DFT results

DFT-r2SCAN predicts that CaHf4N6 [Cmcm] has a cohesive energy including spin-orbit coupling of 6.85 eV per atom.